First-principles data

Calculations on Pb2Sn2SSe3 (space group Pmm2, no. 25) with BEEF-vdW yield a lowest q = 0 optical phonon frequency ν_opt (minus sign if imaginary) of -93.89 cm^-1.
Calculations on FeAsP (space group Pmn2_1, no. 31) with HSE06 yield an electronic contribution to the dielectric constant of 15.9, a refractive index of 3.99, a birefringence Δn of 0.092, a reflectivity below the band gap of 0.359 and an α_el of 8.21 Å³ per formula unit.
Calculations on a zirconium vacancy (V_Zr) in ZrSiO4 (space group I4_1/amd, no. 141) with r2SCAN with HSE06 band edges yield a 0–0 transition energy for electron capture starting from charge state -3 of 4.05 eV, a Franck–Condon relaxation energy on electron trapping by the -3 charge state of 1.34 eV, a mean phonon energy of the q → q − 1 electron-capture transition with q = -3 of 81 meV, a lower bound on the HR factor for electron capture at charge -3 of 16.6, a classical NMP barrier (e⁻ capture, initial charge state -3) of 1.36 eV and a PL peak position for radiative electron capture by the -3 charge state of 2.70 eV.
Calculations on Ca4Ti4O11 (space group Pm) with HSE06 yield a theoretical smallest direct gap of 0.91 eV.
With r2SCAN, Reuss's bound at 300 K, we obtain for CaZn2O3 (space group Cmc21) a Reuss bulk modulus K_R at 300 K (r2SCAN) of 114.5 GPa.
Calculations on RhInO4 (space group P21/c) with r2SCAN yield a formation energy of -1.10 eV per atom.
With r2SCAN, we obtain for Sc6Zn5Sn (space group Cmmm, no. 65) a 5p-projected electron count per Sn site in the occupied bands of 3.6 and a normalized first moment of the occupied Sn 5p projected density of states about E_F of -2.79 eV.
Calculations on a small hole polaron in 2H-MoSe2 (space group P6_3/mmc, no. 194) with r2SCAN+rVV10 (remark: The perfect crystal gains by a distortion that a defect or a carrier set off in another calculation, so it is probably unstable at 0 K, and these numbers are for the undistorted form; no self-trapped carrier was found) yield a trapping energy of 0.00 eV.
With r2SCAN, we obtain for NdCrS3 (space group Pnma, no. 62) a formation energy of -1.73 eV per atom.
With r2SCAN+rVV10, we obtain for PdSiTe4 (space group Cmc2_1, no. 36) a real relative permittivity (n² − k²) at 633 nm of 4.1 and an optical dielectric constant (imaginary part, 633 nm) of 28.
Calculations on BaBAsO5 (space group P3121) with HSE06, of the electrons alone, at long wavelengths yield a birefringence Δn of 0.034 and a refractive index of 1.683.
With PBEsol+U, we obtain for chalcopyrite ZnSnAs2 (-0.8% uniaxial strain along [001]) an E_strain of 0.296 meV atom⁻¹ and a σ (uniaxial, tension positive) of -0.475 GPa.